DFT results

According to r2SCAN+rVV10 shifted to the HSE06 gap, Na₂CsAs (No. 59) has a theoretical energy difference ΔE (absorption onset minus band gap) of 0.26 eV, a photon energy at which the direct absorption coefficient reaches 10 μm⁻¹ of 2.05 eV, an α_direct at λ = 589 nm of 11 per μm and an ideal solar cell efficiency for a 0.5 μm thick absorber with direct absorption only of 21.4 %.
According to HSE06+D3(BJ), C10H6Br2AgI4N2 (P-1) (at 3 GPa) (remark: doubtful: the average over energy may be far from the value at the Fermi level itself, and can even change the other way) has an average DOS within approximately ±0.4 eV of the Fermi level of 0.114 states/eV per atom.
According to r2SCAN+U, Fe₃TiSn₂P₆O₂₄ (No. 146) has a first moment of the normalized phonon density of states of 470 cm^-1, a first-moment Debye temperature of 901 K, a width of the widest forbidden frequency range between phonon bands of 256 cm^-1, a ZPVE of 87.4 meV atom⁻¹ and a constant-volume specific heat capacity at 298 K of 0.587 J/g·K.
According to r2SCAN+SOC, electrons in K2Ag4S3 (C2/m) (remark: The undoped crystal's own electrons and holes change the coefficient by 10 μV/K or more up to 10¹⁸ per cm³ at 600 K and up to 10¹⁹ at 900 K, and the second set's often at heavier doping and lower temperature too. Those values hang on the gap, and on giving electrons and holes the same relaxation time. r2SCAN usually makes a gap too narrow. HSE06 gives these bands a gap of 0.88 eV) has a Seebeck coefficient α for a doping density of 1e+18/cm³ at 600 K of -198 uV/K, a Seebeck coefficient α for a doping density of 1e+19/cm³ at 600 K of -249 uV/K and a Seebeck coefficient α for a doping density of 1e+20/cm³ at 600 K of -103 uV/K.
According to r²SCAN, FrOH·H₂O (No. 36) has a formation enthalpy of -1.26 eV per atom.
At the r2SCAN+rVV10 level, the CaF₂(111) [Fm-3m]/CeO₂(111) [Fm-3m] interface shows a W_sep of 1.42 J m⁻², a shortest distance across the interface of 2.41 angstrom and an interface dipole of -0.0346 eV.
At the r2SCAN+SOC level, holes in LiLa2VO6 (P-1) shows a largest ratio of power factor to scattering time at 300 K of 20 ×10¹⁰ W/(m K² s), a largest ratio of power factor to scattering time at 600 K of 30 ×10¹⁰ W/(m K² s) and a largest ratio of power factor to scattering time at 900 K of 32 ×10¹⁰ W/(m K² s).
At the r2SCAN+rVV10 shifted to the HSE06 gap level, C₄H₁₂Cu₃N₂₀ (No. 2) shows a refractive index extrapolated to infinite wavelength of 1.93, an electronic dielectric constant of 3.73, a n(589 nm) of 2.04, a birefringence in the long-wavelength limit of 0.467, a 589 nm birefringence of 0.547 and a photon energy at which the direct absorption coefficient reaches 1 μm⁻¹ of 2.55 eV.
According to r2SCAN+SOC, Al₄ThC₄ (No. 87) (remark: The undoped crystal's own electrons and holes change the coefficient by 10 μV/K or more up to 10¹⁹ per cm³ at 300 K, up to 10²⁰ at 600 K and up to 10²⁰ at 900 K, and the second set's often at heavier doping and lower temperature too. Those values, of which some even have their sign reversed, hang on the gap, and on giving electrons and holes the same relaxation time. r2SCAN usually makes a gap too narrow. HSE06 gives these bands a gap of 0.35 eV) has a thermoelectric power of the undoped crystal parallel to the a axis at 300 K of -67 uV/K, a thermoelectric power of the undoped crystal parallel to the a axis at 600 K of 0 uV/K, a thermoelectric power of the undoped crystal parallel to the a axis at 900 K of 32 uV/K, a Sc (undoped, 300 K) of -291 uV/K, a Sc (undoped, 600 K) of -222 uV/K and a Sc (undoped, 900 K) of -181 uV/K.
At the r²SCAN level, Mn₂Sc₂C₃ (No. 12) shows a d ln M/d ln V of 2.58 and a bulk modulus B of 152 GPa.
According to HSE06+D3, HfZr3S3Se5 (Cm) has a volume of 25.0 Å³ per atom.
At the r²SCAN level, Ir₈Ni (No. 139) shows a modulus of elasticity in shear of 204 GPa, a modulus of elasticity of 515 GPa, a Poisson ratio (ν) of 0.26, a density of 21.2 g/cm³, a bulk modulus B of 358 GPa and an A^U of 0.15.
According to PBE0, the complex formed by H at an interstitial site and substitutional Nb on the Zr site in monoclinic ZrO₂ has an ε(+2/+1) − Ev of 3.97 eV, an ε(+1/0) − Ev of 4.02 eV, an ε(0/−1) − Ev of 4.58 eV and an ε(−1/−2) − Ev of 5.15 eV.
At the r2SCAN+rVV10 level, AgPdBaSb₂ (No. 119) shows an interband part of Im ε(ω) at a photon energy of 3 eV of 8.4 and an interband part of Im ε(ω) at a photon energy of 5 eV of 6.3.
At the r²SCAN level, BiAlO₃ (No. 12) (+2% biaxial strain in (001), no Poisson relaxation) shows a lowest optical-branch frequency at the BZ center (negative for an imaginary mode) of 70.18 cm^-1.
According to r²SCAN, ScLiOSe (No. 119) has a hole effective mass mh* in the (001) plane of 0.43 m_e.
According to Boltzmann equation in PET-MAD, on a structure that the potential relaxed and DFT didn't, SrCsAsSe₄ (No. 19) (temperature: 300) has an isotropic average of the lattice thermal conductivity κl at 300 K from MLP-based BTE calculations of 0.35 W/m·K, a largest principal value of the lattice thermal conductivity tensor at 300 K (machine learning interatomic potential, phonon BTE) of 0.42 W/m·K, a lattice thermal conductivity along the least conductive direction at 300 K (BTE, machine-learned potential) of 0.24 W/m·K, a lattice thermal conductivity anisotropy ratio κ_max/κ_min at 300 K (BTE, machine-learned potential) of 1.73, a MLIP-BTE average κ_lat at 300 K with no isotope scattering of 0.36 W/m·K and an average fractional linewidth Γ/ω at T = 300 K from the phonon BTE with an ML potential of 4.93 %.
According to r²SCAN, Al₃Ni₁₂Hf (No. 123) has a d ln M/d ln V of 1.05 and a bulk modulus B of 201 GPa.
At the r²SCAN level, InAgSe₂ (No. 166) shows an average vibrational frequency of the silver atoms of 65 cm^-1, an average vibrational frequency of the indium atoms of 105 cm^-1 and an average vibrational frequency of the selenium atoms of 117 cm^-1.
At the r²SCAN level, NbCo4Ga (F-43m) shows an intraband plasma frequency of 2.64 eV, an rms electron group velocity at EF of 1.95 ×10⁵ m/s, a product of electrical resistivity ρ and carrier mean free path λ of 14.5 ×10⁻¹⁶ Ω m² and a transport spin polarisation of -63 %.
At the r2SCAN shifted to the HSE06 gap level, Ga₃Ru (No. 136) shows a theoretical energy difference ΔE (absorption onset minus band gap) of 0.49 eV, a photon energy at which the direct absorption coefficient reaches 10 μm⁻¹ of 1.61 eV, an α_direct at λ = 589 nm of 12 per μm and an ideal solar cell efficiency for a 0.5 μm thick absorber with direct absorption only of 16.9 %.
At the AM05 level, pyrite-type RuO₂ shows a G (polycrystalline average) of 161 GPa, an isotropic Young's modulus of 411 GPa, an effective isotropic Poisson ratio of 0.279, a c11 of 502 GPa, a c12 of 214 GPa and a c13 of 214 GPa.
At the r²SCAN level, RuCaO₅ (No. 9) shows a formation enthalpy of -1.34 eV per atom.
In experiments on GeSe2 (amorphous, glass), the optical gap is 2.24 eV (approximate). According to PBEsol, GeSe₂ (No. 122) has a theoretical electronic band gap of 1.34 eV.